First-principles data

At the DFT-r2SCAN level, Ta3Mo4 (space group R-3m, #166) shows a number of electrons in occupied 5d states per Ta atom of 3.9, an EF-referenced center of mass of the occupied Ta 5d partial DOS of -2.23 eV, a number of electrons in occupied 4d states per Mo atom of 5.3 and an EF-referenced center of mass of the occupied Mo 4d partial DOS of -2.23 eV. At the r2SCAN+rVV10 level, C20H24N8O6S6 (space group P-1, #2) shows a number of electrons in occupied 2p states per C atom of 2.5, an occupied C 2p band center relative to the valence band maximum of -6.43 eV, a number of electrons in occupied 1s states per H atom of 0.5, an occupied H 1s band center relative to the valence band maximum of -8.52 eV, a number of electrons in occupied 2p states per O atom of 4.8 and an occupied O 2p band center relative to the valence band maximum of -5.51 eV. According to r2SCAN+rVV10, C12H28N6NiO6 (space group P-1, #2) has a number of electrons in occupied 2p states per C atom of 2.8, an occupied C 2p band center relative to the valence band maximum of -6.69 eV, a number of electrons in occupied 2p states per O atom of 4.4 and an occupied O 2p band center relative to the valence band maximum of -4.74 eV. At the r2SCAN+U level, LiV3O(PO4)3 (space group P21/m, #11) shows a number of electrons in occupied 3d states per V atom of 3.0, an occupied V 3d band center relative to the valence band maximum of -3.04 eV, a number of electrons in occupied 3p states per P atom of 1.0, an occupied P 3p band center relative to the valence band maximum of -6.89 eV, a number of electrons in occupied 2p states per O atom of 5.0 and an occupied O 2p band center relative to the valence band maximum of -4.66 eV. According to DFT-r2SCAN, YScSeS (space group R3m, #160) has a number of electrons in occupied 4d states per Y atom of 2.2, a number of electrons in occupied 3d states per Sc atom of 2.0, an EF-referenced center of mass of the occupied Sc 3d partial DOS of -2.90 eV, a number of electrons in occupied 4p states per Se atom of 4.7, an EF-referenced center of mass of the occupied Se 4p partial DOS of -4.59 eV and a number of electrons in occupied 3p states per S atom of 4.6. At the DFT-r2SCAN level, NiGa2Al6 (space group Immm) shows a number of electrons in occupied 3d states per Ni atom of 8.9, an EF-referenced center of mass of the occupied Ni 3d partial DOS of -3.02 eV, a number of electrons in occupied 4s states per Ga atom of 1.0, an EF-referenced center of mass of the occupied Ga 4s partial DOS of -7.56 eV, a number of electrons in occupied 4p states per Ga atom of 2.6 and an EF-referenced center of mass of the occupied Ga 4p partial DOS of -3.84 eV. At the r2SCAN+U+rVV10 level, V3OF11 (space group Pc, #7) shows a number of electrons in occupied 3d states per V atom of 2.7, an occupied V 3d band center relative to the valence band maximum of -4.05 eV, a number of electrons in occupied 2p states per O atom of 4.5, an occupied O 2p band center relative to the valence band maximum of -3.25 eV, a number of electrons in occupied 2p states per F atom of 5.5 and an occupied F 2p band center relative to the valence band maximum of -3.72 eV. At the DFT-r2SCAN level, La2Mg16Bi (space group R3m, #160) shows a number of electrons in occupied 5d states per La atom of 3.0, an EF-referenced center of mass of the occupied La 5d partial DOS of -1.39 eV, a number of electrons in occupied 4f states per La atom of 0.1, an EF-referenced center of mass of the occupied La 4f partial DOS of -0.84 eV, a number of electrons in occupied 6s states per Bi atom of 1.9 and an EF-referenced center of mass of the occupied Bi 6s partial DOS of -11.42 eV. At the DFT-r2SCAN level, YbPdIn (space group P-62m) shows a number of electrons in occupied 5d states per Yb atom of 1.8, an EF-referenced center of mass of the occupied Yb 5d partial DOS of -2.98 eV, a number of electrons in occupied 4f states per Yb atom of 13.7, an EF-referenced center of mass of the occupied Yb 4f partial DOS of -0.34 eV, a number of electrons in occupied 4d states per Pd atom of 9.3 and an EF-referenced center of mass of the occupied Pd 4d partial DOS of -3.25 eV. According to DFT-r2SCAN, KCrP2O5S2 (space group C2, #5) has a number of electrons in occupied 3p states per K atom of 6.0, an occupied K 3p band center relative to the valence band maximum of -12.18 eV, a number of electrons in occupied 3d states per Cr atom of 4.2, an occupied Cr 3d band center relative to the valence band maximum of -1.73 eV, a number of electrons in occupied 3p states per P atom of 1.2 and an occupied P 3p band center relative to the valence band maximum of -6.03 eV. At the r2SCAN+rVV10 level, CsGeBr2F (space group Cm) shows a number of electrons in occupied 5p states per Cs atom of 6.0, an occupied Cs 5p band center relative to the valence band maximum of -8.14 eV, a number of electrons in occupied 4s states per Ge atom of 1.8, an occupied Ge 4s band center relative to the valence band maximum of -6.06 eV, a number of electrons in occupied 4p states per Ge atom of 1.3 and an occupied Ge 4p band center relative to the valence band maximum of -3.92 eV. According to DFT-r2SCAN, Ba2IrF8 (space group C2/m, #12) has a number of electrons in occupied 5p states per Ba atom of 5.9, an occupied Ba 5p band center relative to the valence band maximum of -10.70 eV, a number of electrons in occupied 5d states per Ir atom of 6.4, an occupied Ir 5d band center relative to the valence band maximum of -3.30 eV, a number of electrons in occupied 2p states per F atom of 5.7 and an occupied F 2p band center relative to the valence band maximum of -4.03 eV. At the DFT-r2SCAN level, Sn4O(PO4)2 (space group P21/c, #14) shows a number of electrons in occupied 5s states per Sn atom of 1.6, an occupied Sn 5s band center relative to the valence band maximum of -3.66 eV, a number of electrons in occupied 5p states per Sn atom of 1.1, an occupied Sn 5p band center relative to the valence band maximum of -3.24 eV, a number of electrons in occupied 3p states per P atom of 1.1 and an occupied P 3p band center relative to the valence band maximum of -6.21 eV. According to DFT-r2SCAN, Fe6NiGe6 (space group Immm, #71) has a number of electrons in occupied 4p states per Ge atom of 3.0 and an EF-referenced center of mass of the occupied Ge 4p partial DOS of -4.22 eV. According to r2SCAN+rVV10, Cs5Sb2Br12 (space group C2/m, #12) has a number of electrons in occupied 5p states per Cs atom of 6.0, an EF-referenced center of mass of the occupied Cs 5p partial DOS of -7.74 eV, a number of electrons in occupied 5s states per Sb atom of 1.8, an EF-referenced center of mass of the occupied Sb 5s partial DOS of -8.16 eV, a number of electrons in occupied 5p states per Sb atom of 2.2 and a number of electrons in occupied 4p states per Br atom of 5.5. According to DFT-r2SCAN, LaPtP (space group P63/mmc, #194) has a number of electrons in occupied 3p states per P atom of 3.7 and an EF-referenced center of mass of the occupied P 3p partial DOS of -3.78 eV. According to DFT-r2SCAN, Ba2Si5N8 (space group Pmn21, #31) has a number of electrons in occupied 5p states per Ba atom of 5.9, an occupied Ba 5p band center relative to the valence band maximum of -11.67 eV, a number of electrons in occupied 3p states per Si atom of 1.2, an occupied Si 3p band center relative to the valence band maximum of -5.05 eV, a number of electrons in occupied 2p states per N atom of 4.6 and an occupied N 2p band center relative to the valence band maximum of -3.29 eV. At the DFT-r2SCAN level, Mg5Ag5Zn2 (space group R-3m, #166) shows a number of electrons in occupied 4d states per Ag atom of 9.9, an EF-referenced center of mass of the occupied Ag 4d partial DOS of -5.39 eV, a number of electrons in occupied 3d states per Zn atom of 10 and an EF-referenced center of mass of the occupied Zn 3d partial DOS of -7.58 eV. At the r2SCAN+rVV10 level, ZnIBr2 (space group P1, #1) shows a number of electrons in occupied 3d states per Zn atom of 10, an occupied Zn 3d band center relative to the valence band maximum of -6.16 eV, a number of electrons in occupied 5p states per I atom of 5.0, an occupied I 5p band center relative to the valence band maximum of -1.61 eV, a number of electrons in occupied 4p states per Br atom of 5.6 and an occupied Br 4p band center relative to the valence band maximum of -2.19 eV. At the DFT-r2SCAN level, Sr2ScPd4Ge3 (space group P-4m2, #115) shows a number of electrons in occupied 4p states per Ge atom of 3.2 and an EF-referenced center of mass of the occupied Ge 4p partial DOS of -2.87 eV. At the DFT-r2SCAN level, La2Zr2O7 (space group C2/m, #12) shows a number of electrons in occupied 2p states per O atom of 4.8 and an occupied O 2p band center relative to the valence band maximum of -1.43 eV. According to DFT-r2SCAN, SrZn (space group Cmcm, #63) has a number of electrons in occupied 3d states per Zn atom of 10 and an EF-referenced center of mass of the occupied Zn 3d partial DOS of -7.34 eV. At the DFT-r2SCAN level, Ba2Al3Ge (space group Pmm2) shows a number of electrons in occupied 4p states per Ge atom of 3.4 and an EF-referenced center of mass of the occupied Ge 4p partial DOS of -2.34 eV. At the r2SCAN+rVV10 level, TlAgUSe3 (space group Cmcm, #63) shows a number of electrons in occupied 6s states per Tl atom of 1.9, a number of electrons in occupied 6p states per Tl atom of 0.9, a number of electrons in occupied 4d states per Ag atom of 9.7 and a number of electrons in occupied 6d states per U atom of 2.4. At the r2SCAN+rVV10 level, Y3PtTe (space group P21/m, #11) shows a number of electrons in occupied 4d states per Y atom of 2.1, an EF-referenced center of mass of the occupied Y 4d partial DOS of -2.29 eV, a number of electrons in occupied 5d states per Pt atom of 8.9, an EF-referenced center of mass of the occupied Pt 5d partial DOS of -3.89 eV, a number of electrons in occupied 5s states per Te atom of 1.7 and an EF-referenced center of mass of the occupied Te 5s partial DOS of -12.40 eV. At the r2SCAN+rVV10 level, C8H12CuN6O8 (space group P21/c, #14) shows a number of electrons in occupied 2p states per N atom of 2.9, an occupied N 2p band center relative to the valence band maximum of -5.45 eV, a number of electrons in occupied 1s states per H atom of 0.6 and an occupied H 1s band center relative to the valence band maximum of -6.51 eV. At the DFT-r2SCAN level, TaPd9In2 (space group P4/mmm, #123) shows a number of electrons in occupied 5d states per Ta atom of 3.6, an EF-referenced center of mass of the occupied Ta 5d partial DOS of -3.40 eV, a number of electrons in occupied 4d states per Pd atom of 9.3, an EF-referenced center of mass of the occupied Pd 4d partial DOS of -2.84 eV, a number of electrons in occupied 5s states per In atom of 1.2 and an EF-referenced center of mass of the occupied In 5s partial DOS of -5.75 eV. At the DFT-r2SCAN level, La2Cu2Si (space group C2/m, #12) shows a number of electrons in occupied 5d states per La atom of 2.2, an EF-referenced center of mass of the occupied La 5d partial DOS of -1.94 eV, a number of electrons in occupied 4f states per La atom of 0.2, an EF-referenced center of mass of the occupied La 4f partial DOS of -1.56 eV, a number of electrons in occupied 3d states per Cu atom of 9.7 and an EF-referenced center of mass of the occupied Cu 3d partial DOS of -3.22 eV. According to r2SCAN+rVV10, K2CeYTe4 (space group P2/m, #10) has a number of electrons in occupied 3p states per K atom of 6.0, an occupied K 3p band center relative to the valence band maximum of -14.31 eV, a number of electrons in occupied 5d states per Ce atom of 1.8, a number of electrons in occupied 4f states per Ce atom of 1.2, an occupied Ce 4f band center relative to the valence band maximum of -0.13 eV and a number of electrons in occupied 4d states per Y atom of 1.8. At the r2SCAN+rVV10 level, C12H30N2O7 (space group R3) shows a number of electrons in occupied 2p states per N atom of 3.1 and an occupied N 2p band center relative to the valence band maximum of -5.42 eV. According to DFT-r2SCAN, TlBi2NbO6 (space group R3) has a number of electrons in occupied 6p states per Bi atom of 1.3, an occupied Bi 6p band center relative to the valence band maximum of -3.39 eV, a number of electrons in occupied 4d states per Nb atom of 2.5, an occupied Nb 4d band center relative to the valence band maximum of -3.66 eV, a number of electrons in occupied 2p states per O atom of 4.9 and an occupied O 2p band center relative to the valence band maximum of -2.24 eV. According to r2SCAN+U, Ba4NiOs2O12 (space group R-3m) has a number of electrons in occupied 5p states per Ba atom of 5.9, an EF-referenced center of mass of the occupied Ba 5p partial DOS of -11.87 eV, a number of electrons in occupied 3d states per Ni atom of 8.1, an EF-referenced center of mass of the occupied Ni 3d partial DOS of -4.26 eV, a number of electrons in occupied 5d states per Os atom of 4.8 and an EF-referenced center of mass of the occupied Os 5d partial DOS of -6.45 eV.